First-principles data

According to HSE06 hybrid DFT, K(NH3)2NH2 in C2221 has a theoretical direct band gap of 4.04 eV and a theoretical E$_{gap}$ with SO coupling of 4.01 eV.
According to GW (G0W0 from r2SCAN), B1 AgBr has a theoretical direct band gap of 4.10 eV, a QP renormalization factor Z$_{VBM}$ of 0.78, a quasiparticle residue at the bottom of the conduction band of 0.82 and a theoretical lowest direct bandgap including spin-orbit interaction of 3.95 eV. When AgBr (phase not stated) is measured, the smallest direct gap is 4.44 eV (4.2 K, exciton peak plus binding energy, optical absorption).
At the HSE06 hybrid DFT level, Hg$_{2}$(OH)F$_{3}$·H$_{2}$O in P2$_{1}$/m, #11 shows a theoretical direct band gap of 3.42 eV and a theoretical E$_{gap}$ with SO coupling of 3.28 eV.
At the r2SCAN meta-GGA level, La2O2(CN2) in P63/mmc shows a theoretical direct band gap of 4.10 eV.
According to r2SCAN+rVV10, KTlTe in Pnma has a theoretical direct band gap of 1.09 eV and a theoretical E$_{gap}$ with SO coupling of 0.84 eV.
At the HSE06 hybrid DFT level, Ba$_{3}$Lu$_{2}$TcO$_{9}$ in P-3m1, #164 shows a theoretical direct band gap of 1.49 eV.
At the HSE06 hybrid DFT level, Sr2Ag2US6 in #12 shows a theoretical direct band gap of 1.55 eV, a theoretical E$_{gap}$ with SO coupling of 1.39 eV and a theoretical lowest direct bandgap including spin-orbit interaction of 1.40 eV.
At the r2SCAN+rVV10 level, RbKAgI3 in P21/m shows a theoretical direct band gap of 2.97 eV and a theoretical E$_{gap}$ with SO coupling of 2.72 eV.
At the HSE06 hybrid DFT level, elpasolite Cs$_{2}$LiEuCl$_{6}$ shows a theoretical direct band gap of 2.40 eV.
At the HSE06 hybrid DFT level, K$_{2}$Cd(SeO$_{4}$)$_{2}$·2H$_{2}$O in P-1, #2 shows a theoretical direct band gap of 5.33 eV and a theoretical E$_{gap}$ with SO coupling of 5.22 eV.
According to HSE06 hybrid DFT, C$_{12}$H$_{20}$O$_{4}$ in P2$_{1}$, #4 has a theoretical direct band gap of 6.67 eV and a theoretical E$_{gap}$ with SO coupling of 6.58 eV.
According to HSE06 hybrid DFT, Rb$_{3}$Ce$_{2}$HoS$_{6}$ in C2/m, #12 (remark: 4f levels left out) has a theoretical direct band gap of 2.97 eV.